BEEF-vdW gives SiTe (space group P63mc) a unit cell volume (4 atoms) of 133.0 Å³.
r2SCAN gives Hg₃SeTe₂ (space group P6₃mc, #186) a unit cell volume of 402.6 Å³, a number of atoms in the cell of 12 and a volume per atom of 33.55 Å³.
r2SCAN+rVV10 predicts that PtTa₄ (space group Fmmm, #69) has a unit-cell volume of 347.1 Å³ and a number of formula units Z of 4.
PBEsol predicts that ordered CdSe₀.₂₅S₀.₇₅ (space group P4̄3m, #215) has a conventional cell volume of 205.1 Å³ and a number of atoms in the cell of 8.
PBEsol predicts that CsMgI3 (space group P63/mmc) has a volume of the unit cell of 383.6 Å³, a number of formula units Z of 2 and a volume per atom of 38.36 Å³.
PBEsol predicts that GaInCu₂Se₄ (space group I4̄, #82) has a volume of the unit cell of 365.1 Å³ and a number of formula units Z of 2.
PET-MAD-S 1.6 (machine-learned potential) predicts that Ga₂BC₂ (space group I4/mmm, #139) has a volume of the conventional unit cell (Z = 2) of 107.8 Å³ and a volume per atom of 10.78 Å³.
PBEsol gives CuLuYO₂ (space group I4mm, #107) a unit cell volume (10 atoms) of 165.6 Å³ and a volume per atom of 16.56 Å³.
r2SCAN gives BaN₂ (space group C2/c, #15) a unit cell volume (Z = 4) of 221.6 Å³.
PET-OMat-S (machine-learned potential) predicts that TiHfSi₈C₁₀ (space group Cm, #8) has a unit-cell volume (40 atoms) of 451.3 Å³ and a volume per atom of 11.28 Å³.
r2SCAN gives Pd₂IrTe₆ (space group P3̄1m, #162) a unit cell volume (Z = 1) of 225.8 Å³ and a volume per atom of 25.09 Å³.
HSE06 predicts that MgLaRhSi2 (space group F222) has a conventional cell volume (20 atoms) of 373.0 Å³.
r2SCAN+SOC predicts that Al₃InP₃As (space group Pm, #6) has a unit cell volume of 178.5 Å³ and a number of formula units Z of 1.
PET-OMAD-S (machine-learned potential) predicts that Pd₃Ru (space group Pm3̄m, #221) has a volume of the unit cell (Z = 1) of 56.74 Å³.
r2SCAN+rVV10 gives HfMgAg₂S₄ (space group P2/m, #10) a unit cell volume (8 atoms) of 152.6 Å³.
r2SCAN predicts that Au₂Nb₃Hf₃ (space group R32, #155) has a cell volume (hexagonal axes, Z = 3) of 452.9 Å³.
PET-OMat-S (machine-learned potential) gives Bi₂InCu₂Ag (space group P4̄m2, #115) a cell volume of 137.6 Å³ and a number of formula units Z of 1.
r2SCAN gives Cu2Au2Zn3 (space group R-3m) a unit cell volume (hexagonal axes) of 300.7 Å³ and a number of atoms in the cell of 21.
MACE-MPA-0 (a learned potential that was trained on PBE), at its own relaxed structure and not DFT's predicts that AlB2-type ZrB₂ has a unit-cell volume (3 atoms) of 31.32 Å³.
PET-OMat-S (machine-learned potential) predicts that PbSi₂Ge₃ (space group Imm2, #44) has a unit cell volume of 300.5 Å³ and a number of atoms in the cell of 12.
PBEsol gives α-Zr (space group P6₃/mmc, #194) a volume of the unit cell of 44.93 Å³ and a number of atoms in the cell of 2.
r2SCAN predicts that Bi₂CaO₅ (space group Pbca, #61) has a cell volume V of 983.0 Å³ and a number of formula units Z of 8.
revPBE+D3 predicts that Ti3SiC2 (space group P63/mmc) has a unit-cell volume (12 atoms) of 137.4 Å³.
HSEsol predicts that Y4OsBrCl3 (space group P-1) has a cell volume V of 470.2 Å³, a number of formula units Z of 2 and a volume per atom of 26.12 Å³.
PET-MAD-S 1.6 (machine-learned potential) gives Al₄Sr (space group I4/mmm, #139) a volume of the conventional unit cell of 221.9 Å³ and a number of atoms in the cell of 10.
vdW-DF-cx predicts that full-Heusler MnFe₂Si has a unit cell volume (Z = 4) of 169.6 Å³.
SevenNet-l3i5 (machine-learned potential) gives CoGe (space group Pnma, #62) a cell volume (Z = 4) of 106.8 Å³.
rSCAN gives MoZrGe₂Sb₂ (space group P4mm, #99) a volume of the conventional unit cell of 116.6 Å³, a number of formula units Z of 1 and a volume per atom of 19.43 Å³.
PBE gives RbPO₃ (space group Cmc2₁, #36) a conventional cell volume of 376.0 Å³ and a number of formula units Z of 4.
PET-MAD-S 1.6 (machine-learned potential) gives Al₃Pt₂Ba₂ (space group C2/m, #12) a cell volume V (14 atoms) of 339.1 Å³.
HSE06 gives LuInPbCl6 (space group P312) a unit cell volume of 308.7 Å³ and a number of atoms in the cell of 9.
r2SCAN gives Ag2InSeS2 (space group Cc) a volume of the unit cell of 598.7 Å³ and a number of formula units Z of 4.